Task: estimate the DFT (PBEsol) result for monoclinic TiCaN2O8 (space group C2/m) (remark: doubtful).
Answer: hole conductivity effective mass (directional harmonic mean) 2.011 mₑ